Q: What does r²SCAN give for CaYCu10 (space group Pmmm)?
A: The interband ε2 (0.5 eV) is 75, the interband ε2 (0.75 eV) is 49, the interband ε2 (1 eV) is 29, the interband ε2 (1.25 eV) is 18, the interband ε2 (1.5 eV) is 11 and the interband ε2 (2 eV) is 9.1.

Q: What does r²SCAN give for CaPd2Ag10 (space group Fmmm, orthorhombic)?
A: The interband ε2 (3 eV) is 5.7 and the interband ε2 (5 eV) is 3.7.

Q: What does r²SCAN give for V3W3Al2 (space group R32)?
A: The interband ε2 (3 eV) is 22 and the interband ε2 (5 eV) is 11.

Q: What does r2SCAN+U give for cubic perovskite PbVO3?
A: The interband ε2 (3 eV) is 3.9 and the interband ε2 (5 eV) is 8.4.

Q: What does r2SCAN+rVV10 give for AuSnSe4 (space group C2/m, monoclinic)?
A: The interband ε2 (3 eV) is 8.1 and the interband ε2 (5 eV) is 9.2.

Task: estimate the r²SCAN result for VMn2Ga5 (space group I4/mmm, tetragonal).
Answer: interband ε2 (3 eV) 17 and interband ε2 (5 eV) 15

Task: estimate the r²SCAN result for HfIr2Cu (space group P4/mmm, tetragonal).
Answer: interband ε2 (3 eV) 24 and interband ε2 (5 eV) 12

Task: estimate the r²SCAN result for Hf3Cu2 (space group I4/mmm, tetragonal).
Answer: interband ε2 (3 eV) 15 and interband ε2 (5 eV) 7.7

Q: What does r²SCAN give for SrScCu10 (space group Pmmm, orthorhombic)?
A: The interband ε2 (0.5 eV) is 80, the interband ε2 (0.75 eV) is 49, the interband ε2 (1 eV) is 27, the interband ε2 (1.25 eV) is 17, the interband ε2 (1.5 eV) is 11 and the interband ε2 (2 eV) is 10.

Task: estimate the r²SCAN result for Ni4AgZn5 (space group P4/mmm, tetragonal).
Answer: interband ε2 (0.5 eV) 41, interband ε2 (0.75 eV) 25, interband ε2 (1 eV) 21, interband ε2 (1.25 eV) 19, interband ε2 (1.5 eV) 18 and interband ε2 (2 eV) 11

Task: estimate the r²SCAN result for Tl3O4 (space group Fd-3m, cubic).
Answer: interband ε2 (0.5 eV) 0.80, interband ε2 (0.75 eV) 0.13, interband ε2 (1 eV) 0.37, interband ε2 (1.25 eV) 3.9, interband ε2 (1.5 eV) 3.3 and interband ε2 (2 eV) 0.80

Q: What does r²SCAN give for ZrTiCoPd (space group P4mm, tetragonal)?
A: The interband ε2 (3 eV) is 16 and the interband ε2 (5 eV) is 11.

Task: estimate the r²SCAN result for HfGeSi (space group Cmcm, orthorhombic).
Answer: interband ε2 (3 eV) 22 and interband ε2 (5 eV) 16

Task: estimate the r²SCAN result for orthorhombic Cu2GeSe3.
Answer: interband ε2 (0.5 eV) 9.8, interband ε2 (0.75 eV) 9.9, interband ε2 (1 eV) 8.9, interband ε2 (1.25 eV) 8.2, interband ε2 (1.5 eV) 8.2 and interband ε2 (2 eV) 5.0

Q: What does r²SCAN give for Ca4PtAg2 (space group R-3m, rhombohedral)?
A: The interband ε2 (3 eV) is 6.1 and the interband ε2 (5 eV) is 3.5.

Q: What does r²SCAN give for Zr2CrIn (space group P4/mmm, tetragonal)?
A: The interband ε2 (0.5 eV) is 20, the interband ε2 (0.75 eV) is 22, the interband ε2 (1 eV) is 25, the interband ε2 (1.25 eV) is 23, the interband ε2 (1.5 eV) is 24 and the interband ε2 (2 eV) is 28.

Task: estimate the r²SCAN result for Hf4Ir5Zn (space group P4/mmm).
Answer: interband ε2 (0.5 eV) 47, interband ε2 (0.75 eV) 21, interband ε2 (1 eV) 22, interband ε2 (1.25 eV) 19, interband ε2 (1.5 eV) 16 and interband ε2 (2 eV) 14

Q: What does r²SCAN give for ZrTiCSe (space group P-3m1, trigonal)?
A: The interband ε2 (0.5 eV) is 51, the interband ε2 (0.75 eV) is 42, the interband ε2 (1 eV) is 34, the interband ε2 (1.25 eV) is 28, the interband ε2 (1.5 eV) is 18 and the interband ε2 (2 eV) is 12.

Q: What does r²SCAN give for Pd3Bi2 (space group Ibam, orthorhombic)?
A: The interband ε2 (0.5 eV) is 86, the interband ε2 (0.75 eV) is 75, the interband ε2 (1 eV) is 48, the interband ε2 (1.25 eV) is 33, the interband ε2 (1.5 eV) is 26 and the interband ε2 (2 eV) is 19.

Q: What does r²SCAN give for Lu5Ge3O (space group P6_3/mcm, hexagonal)?
A: The interband ε2 (3 eV) is 14 and the interband ε2 (5 eV) is 9.5.

Q: What does r²SCAN give for CuIn (space group Cmcm)?
A: The interband ε2 (3 eV) is 9.7 and the interband ε2 (5 eV) is 4.1.

Task: estimate the r²SCAN result for Ba2Ag4GaSn3 (space group P-4m2, tetragonal).
Answer: interband ε2 (0.5 eV) 52, interband ε2 (0.75 eV) 33, interband ε2 (1 eV) 28, interband ε2 (1.25 eV) 21, interband ε2 (1.5 eV) 14 and interband ε2 (2 eV) 9.3

Task: estimate the r²SCAN result for NiIrCu2 (space group C2/m, monoclinic).
Answer: interband ε2 (3 eV) 13 and interband ε2 (5 eV) 5.3

Q: What does r²SCAN give for EuMgGa3 (space group I-4m2, tetragonal)?
A: The interband ε2 (3 eV) is 18 and the interband ε2 (5 eV) is 6.0.

Q: What does r²SCAN give for Ti6NiAl2 (space group P-62m, hexagonal)?
A: The interband ε2 (3 eV) is 16 and the interband ε2 (5 eV) is 5.7.

Q: What does r²SCAN give for Pd6SnAs (space group P4/mmm)?
A: The interband ε2 (0.5 eV) is 44, the interband ε2 (0.75 eV) is 42, the interband ε2 (1 eV) is 42, the interband ε2 (1.25 eV) is 43, the interband ε2 (1.5 eV) is 36 and the interband ε2 (2 eV) is 36.

Q: What does r²SCAN give for LaAg6Zn6 (space group Immm)?
A: The interband ε2 (3 eV) is 6.8 and the interband ε2 (5 eV) is 5.4.

Task: estimate the r²SCAN result for Hf3Ti3GaSb2 (space group P-62m, hexagonal).
Answer: interband ε2 (0.5 eV) 44, interband ε2 (0.75 eV) 47, interband ε2 (1 eV) 41, interband ε2 (1.25 eV) 31, interband ε2 (1.5 eV) 32 and interband ε2 (2 eV) 19

Q: What does r²SCAN give for Y4Ni2InSi4 (space group C2/m)?
A: The interband ε2 (0.5 eV) is 36, the interband ε2 (0.75 eV) is 25, the interband ε2 (1 eV) is 26, the interband ε2 (1.25 eV) is 25, the interband ε2 (1.5 eV) is 21 and the interband ε2 (2 eV) is 21.

Task: estimate the r²SCAN result for La2Ni4InGe3 (space group P-4m2).
Answer: interband ε2 (0.5 eV) 72, interband ε2 (0.75 eV) 32, interband ε2 (1 eV) 23, interband ε2 (1.25 eV) 17, interband ε2 (1.5 eV) 16 and interband ε2 (2 eV) 14

Task: estimate the r²SCAN result for Mg3Zn4 (space group P6_3/m, hexagonal).
Answer: interband ε2 (0.5 eV) 156, interband ε2 (0.75 eV) 118, interband ε2 (1 eV) 80, interband ε2 (1.25 eV) 72, interband ε2 (1.5 eV) 53 and interband ε2 (2 eV) 22

Q: What does r2SCAN+rVV10 give for 1T-SiTe2 (space group P-3m1, trigonal)?
A: The interband ε2 (3 eV) is 13 and the interband ε2 (5 eV) is 13.